First-principles data

Calculations on dysprosium ferrite orthoferrite with PBE+U yield a volume of the conventional unit cell of 231.4 Å³ and a number of atoms in the cell of 20. With r2SCAN+rVV10, we obtain for Ba2YPaO6 (space group No. 225) a volume of the conventional unit cell (40 atoms) of 674.8 Å³. Calculations on CaMg2CdTe4 (space group I4/mmm) with r2SCANh yield a unit cell volume of 455.2 Å³ and a number of atoms in the cell of 16. Calculations on LiIrF6 (space group No. 148) with DFT-r2SCAN yield a unit cell volume (hexagonal axes, Z = 3) of 294.7 Å³. Calculations on GeBi2Se4 (space group No. 119) with SevenNet-l3i5 (machine-learned potential) yield a volume of the unit cell of 394.8 Å³ and a number of atoms in the cell of 14. With MACE-MPA-0 (machine-learned potential), we obtain for Ca3NiTiO6 (space group No. 167) a unit cell volume (hexagonal axes) of 807.9 Å³ and a number of formula units Z of 6. Calculations on AcPtAu (space group No. 187) with DFT-r2SCAN yield a cell volume (Z = 1) of 76.08 Å³. With DFT-r2SCAN, we obtain for CuPO4 (space group No. 14) a unit cell volume of 269.3 Å³ and a number of formula units Z of 4.